Calculated properties

tetragonal I3K5O2Rb2 (space group I4/mmm, tetragonal)
functional: r2SCAN+rVV10
electron density of states mass: 0.35 m_e
effective density of conduction states at 300 K: 5.3e+18 per cm³
distance to the next conduction band: 0.60 eV
hole mass: 2.2 m_e
hole density of states mass: 5.3 m_e
effective density of valence states at 300 K: 3.1e+20 per cm³